First-principles data

When PtTeSe in P3m1 is calculated with r²SCAN+rVV10, the electrons per atom (filled shells, Pt 5d) is 8.6, the band centre from the Fermi level (filled shells, Pt 5d) is -4.37 eV, the electrons per atom (filled shells, Te 5s) is 1.9, the band centre from the Fermi level (filled shells, Te 5s) is -12.13 eV, the electrons per atom (filled shells, Te 5p) is 3.9 and the band centre from the Fermi level (filled shells, Te 5p) is -4.13 eV.
When Mg3Zn6Ga5 in Pmmn is calculated with DFT-r2SCAN, the electrons per atom (filled shells, Zn 3d) is 10, the band centre from the Fermi level (filled shells, Zn 3d) is -8.05 eV, the electrons per atom (filled shells, Ga 4s) is 1.5, the band centre from the Fermi level (filled shells, Ga 4s) is -6.84 eV, the electrons per atom (filled shells, Ga 4p) is 3.3 and the band centre from the Fermi level (filled shells, Ga 4p) is -3.55 eV.
When Al<sub>7</sub>Ag<sub>2</sub>La<sub>2</sub>Ca in R-3m is calculated with DFT-r2SCAN, the electrons per atom (filled shells, Al 3p) is 2.3 and the band centre from the Fermi level (filled shells, Al 3p) is -2.88 eV.
When TlH<sub>2</sub>AsO<sub>4</sub> in I-42d is calculated with DFT-r2SCAN, the electrons per atom (filled shells, Tl 6s) is 1.9, the band centre from the valence band top (filled shells, Tl 6s) is -2.00 eV, the electrons per atom (filled shells, Tl 6p) is 0.5, the band centre from the valence band top (filled shells, Tl 6p) is -2.59 eV, the electrons per atom (filled shells, H 1s) is 0.4 and the band centre from the valence band top (filled shells, H 1s) is -6.81 eV.
When C8H20N6NiS2 in P-1 is calculated with r²SCAN+rVV10, the electrons per atom (filled shells, H 1s) is 0.6, the band centre from the valence band top (filled shells, H 1s) is -6.31 eV, the electrons per atom (filled shells, S 3p) is 4.4 and the band centre from the valence band top (filled shells, S 3p) is -2.91 eV.
When Zn<sub>4</sub>Rh<sub>2</sub>Y in P4<sub>2</sub>/mnm is calculated with DFT-r2SCAN, the electrons per atom (filled shells, Y 4d) is 2.1, the band centre from the Fermi level (filled shells, Y 4d) is -2.71 eV, the electrons per atom (filled shells, Rh 4d) is 8.8, the band centre from the Fermi level (filled shells, Rh 4d) is -2.24 eV, the electrons per atom (filled shells, Zn 3d) is 10 and the band centre from the Fermi level (filled shells, Zn 3d) is -7.36 eV.
We ran DFT-r2SCAN on chalcopyrite InGaP2 in I-42d and found that its electrons per atom (filled shells, P 3p) is 3.8 and its band centre from the valence band top (filled shells, P 3p) is -2.77 eV.
We ran DFT-r2SCAN on CrMgB<sub>4</sub> in P6/mmm and found that its electrons per atom (filled shells, Cr 3d) is 4.9, its band centre from the Fermi level (filled shells, Cr 3d) is -3.01 eV, its electrons per atom (filled shells, B 2p) is 2.7 and its band centre from the Fermi level (filled shells, B 2p) is -5.05 eV.
When Cu<sub>2</sub>La<sub>2</sub>O<sub>2</sub>TeS in P4mm is calculated with DFT-r2SCAN, the electrons per atom (filled shells, O 2p) is 4.7, the band centre from the valence band top (filled shells, O 2p) is -3.85 eV, the electrons per atom (filled shells, Te 5s) is 1.7, the band centre from the valence band top (filled shells, Te 5s) is -11.59 eV, the electrons per atom (filled shells, Te 5p) is 4.8 and the band centre from the valence band top (filled shells, Te 5p) is -3.04 eV.
We ran r²SCAN+rVV10 on Ba8Pd3Pt in R-3m and found that its electrons per atom (filled shells, Ba 5p) is 6.0, its band centre from the Fermi level (filled shells, Ba 5p) is -14.26 eV, its electrons per atom (filled shells, Pd 4d) is 9.7, its band centre from the Fermi level (filled shells, Pd 4d) is -2.99 eV, its electrons per atom (filled shells, Pt 5d) is 9.5 and its band centre from the Fermi level (filled shells, Pt 5d) is -3.10 eV.
When V2FeRh5 in Pbam is calculated with DFT-r2SCAN, the electrons per atom (filled shells, V 3d) is 3.8, the band centre from the Fermi level (filled shells, V 3d) is -2.41 eV, the electrons per atom (filled shells, Fe 3d) is 6.5, the band centre from the Fermi level (filled shells, Fe 3d) is -3.13 eV, the electrons per atom (filled shells, Rh 4d) is 8.2 and the band centre from the Fermi level (filled shells, Rh 4d) is -3.19 eV.
When Ga<sub>3</sub>Rh<sub>4</sub>Y<sub>2</sub>Ge in P-4m2 is calculated with DFT-r2SCAN, the electrons per atom (filled shells, Y 4d) is 1.8, the band centre from the Fermi level (filled shells, Y 4d) is -2.67 eV, the electrons per atom (filled shells, Rh 4d) is 8.4, the band centre from the Fermi level (filled shells, Rh 4d) is -2.64 eV, the electrons per atom (filled shells, Ga 4s) is 1.1 and the band centre from the Fermi level (filled shells, Ga 4s) is -7.06 eV.
When Al<sub>2</sub>TlKCl<sub>8</sub> in R-3 is calculated with r²SCAN+rVV10, the electrons per atom (filled shells, Cl 3p) is 5.5 and the band centre from the valence band top (filled shells, Cl 3p) is -1.22 eV.
When AuY<sub>2</sub>Si<sub>3</sub> in Fmmm is calculated with DFT-r2SCAN, the electrons per atom (filled shells, Y 4d) is 2.2, the band centre from the Fermi level (filled shells, Y 4d) is -2.74 eV, the electrons per atom (filled shells, Au 5d) is 9.5, the band centre from the Fermi level (filled shells, Au 5d) is -6.31 eV, the electrons per atom (filled shells, Si 3p) is 3.1 and the band centre from the Fermi level (filled shells, Si 3p) is -4.14 eV.
We ran DFT-r2SCAN on Ba3Fe2O5Te in P4/mmm and found that its electrons per atom (filled shells, Te 5s) is 1.8, its band centre from the valence band top (filled shells, Te 5s) is -9.73 eV, its electrons per atom (filled shells, Te 5p) is 5.3 and its band centre from the valence band top (filled shells, Te 5p) is -1.45 eV.
When Ni<sub>4</sub>Ca<sub>3</sub>As<sub>4</sub> in Immm is calculated with DFT-r2SCAN, the electrons per atom (filled shells, Ni 3d) is 9.0, the band centre from the Fermi level (filled shells, Ni 3d) is -1.83 eV, the electrons per atom (filled shells, As 4s) is 1.7, the band centre from the Fermi level (filled shells, As 4s) is -11.62 eV, the electrons per atom (filled shells, As 4p) is 4.2 and the band centre from the Fermi level (filled shells, As 4p) is -3.71 eV.
When Li<sub>4</sub>Mn<sub>3</sub>VP<sub>4</sub>O<sub>16</sub> in Pm is calculated with r²SCAN+U, the electrons per atom (filled shells, O 2p) is 5.1 and the band centre from the valence band top (filled shells, O 2p) is -5.79 eV.
We ran r²SCAN+U on CoMn<sub>2</sub>V<sub>3</sub>P<sub>6</sub>O<sub>24</sub> in P1 and found that its electrons per atom (filled shells, P 3p) is 1.0, its band centre from the valence band top (filled shells, P 3p) is -6.52 eV, its electrons per atom (filled shells, O 2p) is 5.0 and its band centre from the valence band top (filled shells, O 2p) is -4.35 eV.
When VRb<sub>2</sub>SeS<sub>2</sub> in C2/m is calculated with r²SCAN+rVV10, the electrons per atom (filled shells, S 3p) is 4.8 and the band centre from the valence band top (filled shells, S 3p) is -2.95 eV.
When Al<sub>2</sub>CO in P-4m2 is calculated with DFT-r2SCAN, the electrons per atom (filled shells, Al 3p) is 1.2, the band centre from the valence band top (filled shells, Al 3p) is -5.62 eV, the electrons per atom (filled shells, C 2p) is 4.0, the band centre from the valence band top (filled shells, C 2p) is -1.90 eV, the electrons per atom (filled shells, O 2p) is 5.1 and the band centre from the valence band top (filled shells, O 2p) is -5.94 eV.
We ran DFT-r2SCAN on YAu5 in F-43m and found that its electrons per atom (filled shells, Y 4d) is 2.1, its band centre from the Fermi level (filled shells, Y 4d) is -3.26 eV, its electrons per atom (filled shells, Au 5d) is 9.7 and its band centre from the Fermi level (filled shells, Au 5d) is -4.75 eV.
When SnMgTe<sub>2</sub> in R-3m is calculated with r²SCAN+rVV10, the electrons per atom (filled shells, Sn 5s) is 1.9, the band centre from the Fermi level (filled shells, Sn 5s) is -6.61 eV, the electrons per atom (filled shells, Sn 5p) is 1.8, the electrons per atom (filled shells, Te 5s) is 1.8, the band centre from the Fermi level (filled shells, Te 5s) is -11.90 eV and the electrons per atom (filled shells, Te 5p) is 4.8.
We ran r²SCAN+U on GeVO4 in Cmmm and found that its electrons per atom (filled shells, Ge 4s) is 0.6, its band centre from the valence band top (filled shells, Ge 4s) is -8.76 eV, its electrons per atom (filled shells, Ge 4p) is 0.9, its band centre from the valence band top (filled shells, Ge 4p) is -5.80 eV, its electrons per atom (filled shells, V 3d) is 2.9 and its band centre from the valence band top (filled shells, V 3d) is -3.31 eV.
We ran DFT-r2SCAN on ScCoPtSn in F-43m and found that its electrons per atom (filled shells, Sc 3d) is 2.0, its band centre from the Fermi level (filled shells, Sc 3d) is -2.78 eV, its electrons per atom (filled shells, Co 3d) is 7.8, its band centre from the Fermi level (filled shells, Co 3d) is -2.52 eV, its electrons per atom (filled shells, Pt 5d) is 9.0 and its band centre from the Fermi level (filled shells, Pt 5d) is -4.21 eV.
We ran DFT-r2SCAN on Co<sub>4</sub>Fe<sub>3</sub>Ge in P4/mmm and found that its electrons per atom (filled shells, Fe 3d) is 6.6, its band centre from the Fermi level (filled shells, Fe 3d) is -3.67 eV, its electrons per atom (filled shells, Co 3d) is 7.8, its band centre from the Fermi level (filled shells, Co 3d) is -2.87 eV, its electrons per atom (filled shells, Ge 4s) is 1.5 and its band centre from the Fermi level (filled shells, Ge 4s) is -10.23 eV.
When Li2NiMnTi2O8 in C2/m is calculated with r²SCAN+U, the electrons per atom (filled shells, Ni 3d) is 8.2, the band centre from the valence band top (filled shells, Ni 3d) is -2.54 eV, the electrons per atom (filled shells, Mn 3d) is 4.8, the band centre from the valence band top (filled shells, Mn 3d) is -4.46 eV, the electrons per atom (filled shells, Ti 3d) is 1.9 and the band centre from the valence band top (filled shells, Ti 3d) is -4.05 eV.
We ran r²SCAN+rVV10 on C<sub>10</sub>H<sub>8</sub>BrN<sub>3</sub>O<sub>2</sub> in P-1 and found that its electrons per atom (filled shells, C 2p) is 2.8, its band centre from the valence band top (filled shells, C 2p) is -4.75 eV, its electrons per atom (filled shells, H 1s) is 0.7, its band centre from the valence band top (filled shells, H 1s) is -5.40 eV, its electrons per atom (filled shells, O 2p) is 4.4 and its band centre from the valence band top (filled shells, O 2p) is -3.32 eV.
We ran r²SCAN+rVV10 on C<sub>8</sub>H<sub>6</sub>BrN in P-1 and found that its electrons per atom (filled shells, Br 4p) is 5.0 and its band centre from the valence band top (filled shells, Br 4p) is -1.95 eV.
We ran r²SCAN+U on V<sub>3</sub>O<sub>13</sub>P<sub>3</sub> in P2<sub>1</sub>/m and found that its electrons per atom (filled shells, V 3d) is 3.0, its band centre from the valence band top (filled shells, V 3d) is -3.57 eV, its electrons per atom (filled shells, P 3p) is 1.0, its band centre from the valence band top (filled shells, P 3p) is -6.87 eV, its electrons per atom (filled shells, O 2p) is 5.0 and its band centre from the valence band top (filled shells, O 2p) is -4.61 eV.
When Tl<sub>2</sub>NaPS<sub>4</sub> in I-42m is calculated with r²SCAN+rVV10, the electrons per atom (filled shells, Tl 6s) is 1.8, the band centre from the valence band top (filled shells, Tl 6s) is -4.04 eV, the electrons per atom (filled shells, Tl 6p) is 1.0, the electrons per atom (filled shells, P 3p) is 2.8, the electrons per atom (filled shells, S 3p) is 4.6 and the band centre from the valence band top (filled shells, S 3p) is -2.22 eV.
When Bi6ScNb3O18 in P1 is calculated with DFT-r2SCAN, the electrons per atom (filled shells, Nb 4d) is 2.5, the band centre from the valence band top (filled shells, Nb 4d) is -3.78 eV, the electrons per atom (filled shells, O 2p) is 4.9 and the band centre from the valence band top (filled shells, O 2p) is -2.39 eV.
We ran r²SCAN+U+rVV10 on FeN<sub>4</sub>H<sub>10</sub>S<sub>2</sub>O<sub>8</sub> in P-1 and found that its electrons per atom (filled shells, S 3p) is 1.2, its band centre from the valence band top (filled shells, S 3p) is -7.52 eV, its electrons per atom (filled shells, O 2p) is 4.9 and its band centre from the valence band top (filled shells, O 2p) is -4.31 eV.